Calculated properties

We ran r²SCAN+rVV10 on BaSe3S4 [No. 143] and found that its flatness of the equilibrium crystal shape is 1.
When Sc3Pt2Ga3 (10-10) [No. 189] (6.1 Å thick layer) is calculated with r²SCAN+SOC (remark: doubtful), the average DOS within approximately ±0.2 eV of the Fermi level is 0.668 states/eV per atom.